DFT results

r2SCAN with spin–orbit coupling gives orthorhombic BaPbO3 (remark: The undoped crystal's own electrons and holes change the coefficient by 10 μV/K or more up to 10¹⁸ per cm³ at 300 K, up to 10²⁰ at 600 K and up to 10²⁰ at 900 K, and the second set's often at heavier doping and lower temperature too. Those values, of which some even have their sign reversed, hang on the gap, and on giving electrons and holes the same relaxation time. r2SCAN usually makes a gap too narrow. HSE06 gives these bands a gap of 0.49 eV) a undoped conductivity over relaxation time (a, 300 K) of 0.023 ×10¹⁸ per Ω m s, a undoped conductivity over relaxation time (a, 600 K) of 0.78 ×10¹⁸ per Ω m s, a undoped conductivity over relaxation time (a, 900 K) of 3.2 ×10¹⁸ per Ω m s, a undoped conductivity over relaxation time (b, 300 K) of 0.0086 ×10¹⁸ per Ω m s, a undoped conductivity over relaxation time (b, 600 K) of 0.44 ×10¹⁸ per Ω m s and a undoped conductivity over relaxation time (b, 900 K) of 2.1 ×10¹⁸ per Ω m s. r2SCAN with spin–orbit coupling predicts that HgGaSbTe (space group R3m) (remark: The undoped crystal's own electrons and holes change the coefficient by 10 μV/K or more up to 10¹⁸ per cm³ at 300 K, up to 10¹⁹ at 600 K and up to 10²⁰ at 900 K, and the second set's often at heavier doping and lower temperature too. Those values, of which some even have their sign reversed, hang on the gap, and on giving electrons and holes the same relaxation time. r2SCAN can close a real gap. HSE06 gives these bands a gap of 0.01 eV) has a undoped conductivity over relaxation time (a, 300 K) of 0.54 ×10¹⁸ per Ω m s, a undoped conductivity over relaxation time (a, 600 K) of 1.7 ×10¹⁸ per Ω m s, a undoped conductivity over relaxation time (a, 900 K) of 3.7 ×10¹⁸ per Ω m s, a undoped conductivity over relaxation time (c, 300 K) of 0.18 ×10¹⁸ per Ω m s, a undoped conductivity over relaxation time (c, 600 K) of 0.57 ×10¹⁸ per Ω m s and a undoped conductivity over relaxation time (c, 900 K) of 1.2 ×10¹⁸ per Ω m s. r2SCAN with spin–orbit coupling predicts that CuPt-ordered In2AsP (space group R3m) (remark: The undoped crystal's own electrons and holes change the coefficient by 10 μV/K or more up to 10¹⁸ per cm³ at 600 K and up to 10¹⁹ at 900 K, and the second set's often at heavier doping and lower temperature too. Those values, of which some even have their sign reversed, hang on the gap, and on giving electrons and holes the same relaxation time. r2SCAN usually makes a gap too narrow. HSE06 gives these bands a gap of 0.74 eV) has a undoped conductivity over relaxation time (a, 300 K) of 0.00012 ×10¹⁸ per Ω m s, a undoped conductivity over relaxation time (a, 600 K) of 0.033 ×10¹⁸ per Ω m s, a undoped conductivity over relaxation time (a, 900 K) of 0.26 ×10¹⁸ per Ω m s, a undoped conductivity over relaxation time (c, 300 K) of 0.00010 ×10¹⁸ per Ω m s, a undoped conductivity over relaxation time (c, 600 K) of 0.028 ×10¹⁸ per Ω m s and a undoped conductivity over relaxation time (c, 900 K) of 0.23 ×10¹⁸ per Ω m s. r2SCAN with spin–orbit coupling predicts that Cu2MgSnSe4 (space group I-4) (remark: The undoped crystal's own electrons and holes change the coefficient by 10 μV/K or more up to 10¹⁸ per cm³ at 300 K, up to 10¹⁹ at 600 K and up to 10²⁰ at 900 K, and the second set's often at heavier doping and lower temperature too. Those values, of which some even have their sign reversed, hang on the gap, and on giving electrons and holes the same relaxation time. r2SCAN usually makes a gap too narrow. HSE06 gives these bands a gap of 0.93 eV) has a undoped conductivity over relaxation time (300 K) of 0.014 ×10¹⁸ per Ω m s, a undoped conductivity over relaxation time (600 K) of 0.38 ×10¹⁸ per Ω m s and a undoped conductivity over relaxation time (900 K) of 1.4 ×10¹⁸ per Ω m s. HSE06 with spin–orbit coupling gives Ga3AsSe3 (space group Cm) a undoped conductivity over relaxation time (900 K) of 0.0024 ×10¹⁸ per Ω m s. HSE06 with spin–orbit coupling predicts that GaAl4Sb5 (space group Imm2) has a undoped conductivity over relaxation time (a, 900 K) of 0.0023 ×10¹⁸ per Ω m s, a undoped conductivity over relaxation time (b, 900 K) of 0.0016 ×10¹⁸ per Ω m s and a undoped conductivity over relaxation time (c, 900 K) of 0.0018 ×10¹⁸ per Ω m s. HSE06 with spin–orbit coupling predicts that RhB (space group P6_3/mmc) has a undoped conductivity over relaxation time (a, 300 K) of 440 ×10¹⁸ per Ω m s, a undoped conductivity over relaxation time (a, 600 K) of 440 ×10¹⁸ per Ω m s, a undoped conductivity over relaxation time (a, 900 K) of 440 ×10¹⁸ per Ω m s, a undoped conductivity over relaxation time (c, 300 K) of 640 ×10¹⁸ per Ω m s, a undoped conductivity over relaxation time (c, 600 K) of 640 ×10¹⁸ per Ω m s and a undoped conductivity over relaxation time (c, 900 K) of 630 ×10¹⁸ per Ω m s. r2SCAN with spin–orbit coupling gives Al6C3N2 (space group R-3m) (remark: The undoped crystal's own electrons and holes change the coefficient by 10 μV/K or more up to 10²⁰ per cm³ at 300 K, up to 10²¹ at 600 K and up to 10²¹ at 900 K, and the second set's often at heavier doping and lower temperature too. Those values, of which some even have their sign reversed, hang on the gap, and on giving electrons and holes the same relaxation time. r2SCAN can close a real gap. HSE06 gives these bands a gap of 0.40 eV) a undoped conductivity over relaxation time (300 K) of 6.1 ×10¹⁸ per Ω m s, a undoped conductivity over relaxation time (600 K) of 13 ×10¹⁸ per Ω m s and a undoped conductivity over relaxation time (900 K) of 19 ×10¹⁸ per Ω m s. r2SCAN with spin–orbit coupling gives β-BaZn2As2 (remark: The undoped crystal's own electrons and holes change the coefficient by 10 μV/K or more up to 10¹⁹ per cm³ at 300 K, up to 10²⁰ at 600 K and up to 10²⁰ at 900 K, and the second set's often at heavier doping and lower temperature too. Those values, of which some even have their sign reversed, hang on the overlap, and on giving electrons and holes the same relaxation time. r2SCAN can close a real gap. HSE06 gives these bands a gap of 0.27 eV) a undoped conductivity over relaxation time (300 K) of 1.0 ×10¹⁸ per Ω m s, a undoped conductivity over relaxation time (600 K) of 2.5 ×10¹⁸ per Ω m s and a undoped conductivity over relaxation time (900 K) of 4.5 ×10¹⁸ per Ω m s. HSE06 with spin–orbit coupling predicts that CuPt-type In0.5Ga0.5As has a undoped conductivity over relaxation time (300 K) of 0.00040 ×10¹⁸ per Ω m s, a undoped conductivity over relaxation time (600 K) of 0.052 ×10¹⁸ per Ω m s and a undoped conductivity over relaxation time (900 K) of 0.33 ×10¹⁸ per Ω m s. HSE06 with spin–orbit coupling gives LaPS (space group Pnma) a undoped conductivity over relaxation time (600 K) of 0.0061 ×10¹⁸ per Ω m s and a undoped conductivity over relaxation time (900 K) of 0.11 ×10¹⁸ per Ω m s. r2SCAN with spin–orbit coupling gives AgCuZrTe3 (space group C2/m) (remark: The undoped crystal's own electrons and holes change the coefficient by 10 μV/K or more up to 10¹⁸ per cm³ at 300 K, up to 10¹⁹ at 600 K and up to 10²⁰ at 900 K, and the second set's often at heavier doping and lower temperature too. Those values hang on the gap, and on giving electrons and holes the same relaxation time. r2SCAN usually makes a gap too narrow. HSE06 gives these bands a gap of 0.54 eV) a undoped conductivity over relaxation time (third, 300 K) of 0.0060 ×10¹⁸ per Ω m s, a undoped conductivity over relaxation time (third, 600 K) of 0.19 ×10¹⁸ per Ω m s and a undoped conductivity over relaxation time (third, 900 K) of 0.74 ×10¹⁸ per Ω m s. HSE06 with spin–orbit coupling gives CaZrN2 (space group R-3m) a undoped conductivity over relaxation time (a, 900 K) of 0.0019 ×10¹⁸ per Ω m s and a undoped conductivity over relaxation time (c, 900 K) of 0.0015 ×10¹⁸ per Ω m s. HSE06 with spin–orbit coupling gives Ba3Zr2S7 (space group I4/mmm) a undoped conductivity over relaxation time (a, 600 K) of 9.3e-05 ×10¹⁸ per Ω m s, a undoped conductivity over relaxation time (a, 900 K) of 0.0097 ×10¹⁸ per Ω m s, a undoped conductivity over relaxation time (c, 600 K) of 1.1e-05 ×10¹⁸ per Ω m s and a undoped conductivity over relaxation time (c, 900 K) of 0.00072 ×10¹⁸ per Ω m s. r2SCAN with spin–orbit coupling predicts that ScSiSe3 (space group R-3) (remark: The undoped crystal's own electrons and holes change the coefficient by 10 μV/K or more up to 10¹⁸ per cm³ at 900 K, and the second set's often at heavier doping and lower temperature too. Those values hang on the gap, and on giving electrons and holes the same relaxation time. r2SCAN usually makes a gap too narrow. HSE06 gives these bands a gap of 2.02 eV) has a undoped conductivity over relaxation time (a, 900 K) of 0.0038 ×10¹⁸ per Ω m s and a undoped conductivity over relaxation time (c, 900 K) of 0.00071 ×10¹⁸ per Ω m s. r2SCAN with spin–orbit coupling predicts that NaNbSe2 (space group P6_3/mmc) (remark: The undoped crystal's own electrons and holes change the coefficient by 10 μV/K or more up to 10¹⁸ per cm³ at 600 K and up to 10¹⁹ at 900 K, and the second set's often at heavier doping and lower temperature too. Those values hang on the gap, and on giving electrons and holes the same relaxation time. r2SCAN usually makes a gap too narrow. HSE06 gives these bands a gap of 0.97 eV) has a undoped conductivity over relaxation time (a, 600 K) of 0.0088 ×10¹⁸ per Ω m s, a undoped conductivity over relaxation time (a, 900 K) of 0.16 ×10¹⁸ per Ω m s and a undoped conductivity over relaxation time (c, 600 K) of 0.013 ×10¹⁸ per Ω m s. HSE06 with spin–orbit coupling predicts that ZrCoP (space group Pnma) has a undoped conductivity over relaxation time (300 K) of 21 ×10¹⁸ per Ω m s, a undoped conductivity over relaxation time (600 K) of 26 ×10¹⁸ per Ω m s and a undoped conductivity over relaxation time (900 K) of 34 ×10¹⁸ per Ω m s. r2SCAN with spin–orbit coupling gives Ba8Bi4H2O (space group I4/mmm) (remark: The undoped crystal's own electrons and holes change the coefficient by 10 μV/K or more up to 10¹⁸ per cm³ at 600 K and up to 10¹⁹ at 900 K, and the second set's often at heavier doping and lower temperature too. Those values hang on the gap, and on giving electrons and holes the same relaxation time. r2SCAN usually makes a gap too narrow) a undoped conductivity over relaxation time (a, 300 K) of 0.0016 ×10¹⁸ per Ω m s, a undoped conductivity over relaxation time (a, 600 K) of 0.13 ×10¹⁸ per Ω m s and a undoped conductivity over relaxation time (a, 900 K) of 0.77 ×10¹⁸ per Ω m s. HSE06 with spin–orbit coupling gives AuSbTe (space group C2/c) a undoped conductivity over relaxation time (best conducting, 300 K) of 0.0054 ×10¹⁸ per Ω m s, a undoped conductivity over relaxation time (best conducting, 600 K) of 0.68 ×10¹⁸ per Ω m s, a undoped conductivity over relaxation time (best conducting, 900 K) of 4.1 ×10¹⁸ per Ω m s, a undoped conductivity over relaxation time (second, 300 K) of 0.0028 ×10¹⁸ per Ω m s, a undoped conductivity over relaxation time (second, 600 K) of 0.34 ×10¹⁸ per Ω m s and a undoped conductivity over relaxation time (second, 900 K) of 2.0 ×10¹⁸ per Ω m s. r2SCAN with spin–orbit coupling predicts that K2NaGaAs2 (space group Ibam) has a undoped conductivity over relaxation time (900 K) of 0.0013 ×10¹⁸ per Ω m s. r2SCAN with spin–orbit coupling predicts that Ca3Al2Ge2 (space group Immm) (remark: The undoped crystal's own electrons and holes change the coefficient by 10 μV/K or more up to 10²¹ per cm³ at 300 K, up to 10²¹ at 600 K and up to 10²¹ at 900 K, and the second set's often at heavier doping and lower temperature too. Those values, of which some even have their sign reversed, hang on the overlap, and on giving electrons and holes the same relaxation time. r2SCAN can close a real gap. HSE06 gives these bands no gap) has a undoped conductivity over relaxation time (c, 300 K) of 17 ×10¹⁸ per Ω m s, a undoped conductivity over relaxation time (c, 600 K) of 17 ×10¹⁸ per Ω m s and a undoped conductivity over relaxation time (c, 900 K) of 17 ×10¹⁸ per Ω m s. HSE06 with spin–orbit coupling gives SrPdPt2O6 (space group Cmmm) a undoped conductivity over relaxation time (a, 900 K) of 0.00028 ×10¹⁸ per Ω m s, a undoped conductivity over relaxation time (b, 900 K) of 0.00025 ×10¹⁸ per Ω m s and a undoped conductivity over relaxation time (c, 900 K) of 0.00063 ×10¹⁸ per Ω m s. HSE06 with spin–orbit coupling gives Sc2SnTe4 (space group C2/m) a undoped conductivity over relaxation time (best conducting, 300 K) of 0.012 ×10¹⁸ per Ω m s, a undoped conductivity over relaxation time (best conducting, 600 K) of 0.44 ×10¹⁸ per Ω m s, a undoped conductivity over relaxation time (best conducting, 900 K) of 1.8 ×10¹⁸ per Ω m s, a undoped conductivity over relaxation time (second, 300 K) of 0.0072 ×10¹⁸ per Ω m s, a undoped conductivity over relaxation time (second, 600 K) of 0.32 ×10¹⁸ per Ω m s and a undoped conductivity over relaxation time (second, 900 K) of 1.5 ×10¹⁸ per Ω m s. r2SCAN with spin–orbit coupling predicts that marcasite-type FeP2 (space group Pnnm) (remark: The undoped crystal's own electrons and holes change the coefficient by 10 μV/K or more up to 10¹⁹ per cm³ at 600 K and up to 10²⁰ at 900 K, and the second set's often at heavier doping and lower temperature too. Those values, of which some even have their sign reversed, hang on the gap, and on giving electrons and holes the same relaxation time. r2SCAN usually makes a gap too narrow. HSE06 gives these bands a gap of 1.54 eV) has a undoped conductivity over relaxation time (a, 600 K) of 0.036 ×10¹⁸ per Ω m s, a undoped conductivity over relaxation time (a, 900 K) of 0.55 ×10¹⁸ per Ω m s, a undoped conductivity over relaxation time (b, 600 K) of 0.020 ×10¹⁸ per Ω m s, a undoped conductivity over relaxation time (b, 900 K) of 0.33 ×10¹⁸ per Ω m s, a undoped conductivity over relaxation time (c, 600 K) of 0.029 ×10¹⁸ per Ω m s and a undoped conductivity over relaxation time (c, 900 K) of 0.46 ×10¹⁸ per Ω m s. r2SCAN with spin–orbit coupling gives Ag2SiTe3 (space group Cc) (remark: The undoped crystal's own electrons and holes change the coefficient by 10 μV/K or more up to 10¹⁸ per cm³ at 600 K and up to 10¹⁹ at 900 K, and the second set's often at heavier doping and lower temperature too. Those values hang on the gap, and on giving electrons and holes the same relaxation time. r2SCAN usually makes a gap too narrow. HSE06 gives these bands a gap of 0.94 eV) a undoped conductivity over relaxation time (300 K) of 1.2e-05 ×10¹⁸ per Ω m s, a undoped conductivity over relaxation time (600 K) of 0.010 ×10¹⁸ per Ω m s and a undoped conductivity over relaxation time (900 K) of 0.12 ×10¹⁸ per Ω m s. r2SCAN with spin–orbit coupling gives CdGa4Sb4Se (space group R3m) (remark: The undoped crystal's own electrons and holes change the coefficient by 10 μV/K or more up to 10¹⁸ per cm³ at 600 K and up to 10¹⁹ at 900 K, and the second set's often at heavier doping and lower temperature too. Those values, of which some even have their sign reversed, hang on the gap, and on giving electrons and holes the same relaxation time. r2SCAN usually makes a gap too narrow. HSE06 gives these bands a gap of 0.60 eV) a undoped conductivity over relaxation time (300 K) of 0.0035 ×10¹⁸ per Ω m s, a undoped conductivity over relaxation time (600 K) of 0.11 ×10¹⁸ per Ω m s and a undoped conductivity over relaxation time (900 K) of 0.47 ×10¹⁸ per Ω m s. r2SCAN with spin–orbit coupling predicts that Ag2BeSnTe4 (space group I-42m) (remark: The undoped crystal's own electrons and holes change the coefficient by 10 μV/K or more up to 10²⁰ per cm³ at 300 K, up to 10²⁰ at 600 K and up to 10²¹ at 900 K, and the second set's often at heavier doping and lower temperature too. Those values, of which some even have their sign reversed, hang on the overlap, and on giving electrons and holes the same relaxation time. r2SCAN can close a real gap) has a undoped conductivity over relaxation time (a, 300 K) of 10 ×10¹⁸ per Ω m s, a undoped conductivity over relaxation time (a, 600 K) of 15 ×10¹⁸ per Ω m s, a undoped conductivity over relaxation time (a, 900 K) of 21 ×10¹⁸ per Ω m s, a undoped conductivity over relaxation time (c, 300 K) of 5.1 ×10¹⁸ per Ω m s, a undoped conductivity over relaxation time (c, 600 K) of 6.1 ×10¹⁸ per Ω m s and a undoped conductivity over relaxation time (c, 900 K) of 7.5 ×10¹⁸ per Ω m s. r2SCAN with spin–orbit coupling predicts that CuInHfS4 (space group Imma) (remark: The undoped crystal's own electrons and holes change the coefficient by 10 μV/K or more up to 10¹⁸ per cm³ at 600 K and up to 10¹⁹ at 900 K, and the second set's often at heavier doping and lower temperature too. Those values, of which some even have their sign reversed, hang on the gap, and on giving electrons and holes the same relaxation time. r2SCAN usually makes a gap too narrow. HSE06 gives these bands a gap of 1.29 eV) has a undoped conductivity over relaxation time (a, 300 K) of 4.5e-05 ×10¹⁸ per Ω m s, a undoped conductivity over relaxation time (a, 600 K) of 0.029 ×10¹⁸ per Ω m s, a undoped conductivity over relaxation time (a, 900 K) of 0.35 ×10¹⁸ per Ω m s, a undoped conductivity over relaxation time (b, 300 K) of 4.6e-05 ×10¹⁸ per Ω m s, a undoped conductivity over relaxation time (b, 600 K) of 0.033 ×10¹⁸ per Ω m s and a undoped conductivity over relaxation time (b, 900 K) of 0.37 ×10¹⁸ per Ω m s. r2SCAN with spin–orbit coupling gives Al2SiO (space group I-42d) (remark: The undoped crystal's own electrons and holes change the coefficient by 10 μV/K or more up to 10²⁰ per cm³ at 300 K, up to 10²¹ at 600 K and up to 10²¹ at 900 K, and the second set's often at heavier doping and lower temperature too. Those values hang on the overlap, and on giving electrons and holes the same relaxation time. r2SCAN can close a real gap. HSE06 gives these bands no gap) a undoped conductivity over relaxation time (a, 300 K) of 34 ×10¹⁸ per Ω m s, a undoped conductivity over relaxation time (a, 600 K) of 36 ×10¹⁸ per Ω m s, a undoped conductivity over relaxation time (a, 900 K) of 40 ×10¹⁸ per Ω m s, a undoped conductivity over relaxation time (c, 300 K) of 25 ×10¹⁸ per Ω m s, a undoped conductivity over relaxation time (c, 600 K) of 27 ×10¹⁸ per Ω m s and a undoped conductivity over relaxation time (c, 900 K) of 30 ×10¹⁸ per Ω m s. r2SCAN with spin–orbit coupling predicts that CuAu-ordered CuInTe2 (remark: The undoped crystal's own electrons and holes change the coefficient by 10 μV/K or more up to 10¹⁸ per cm³ at 300 K, up to 10¹⁹ at 600 K and up to 10²⁰ at 900 K, and the second set's often at heavier doping and lower temperature too. Those values, of which some even have their sign reversed, hang on the gap, and on giving electrons and holes the same relaxation time. r2SCAN usually makes a gap too narrow. HSE06 gives these bands a gap of 0.63 eV) has a undoped conductivity over relaxation time (300 K) of 0.023 ×10¹⁸ per Ω m s, a undoped conductivity over relaxation time (600 K) of 0.51 ×10¹⁸ per Ω m s and a undoped conductivity over relaxation time (900 K) of 1.9 ×10¹⁸ per Ω m s. r2SCAN with spin–orbit coupling predicts that CsCl-type TlI (space group Pm-3m) (remark: The undoped crystal's own electrons and holes change the coefficient by 10 μV/K or more up to 10¹⁸ per cm³ at 900 K, and the second set's often at heavier doping and lower temperature too. Those values hang on the gap, and on giving electrons and holes the same relaxation time. r2SCAN usually makes a gap too narrow. HSE06 gives these bands a gap of 1.26 eV) has a undoped conductivity over relaxation time (600 K) of 0.00040 ×10¹⁸ per Ω m s and a undoped conductivity over relaxation time (900 K) of 0.022 ×10¹⁸ per Ω m s. r2SCAN with spin–orbit coupling gives MgGa2SiAs4 (space group I-42m) a undoped conductivity over relaxation time (a, 600 K) of 7.9e-05 ×10¹⁸ per Ω m s, a undoped conductivity over relaxation time (a, 900 K) of 0.0067 ×10¹⁸ per Ω m s, a undoped conductivity over relaxation time (c, 600 K) of 7e-05 ×10¹⁸ per Ω m s and a undoped conductivity over relaxation time (c, 900 K) of 0.0059 ×10¹⁸ per Ω m s.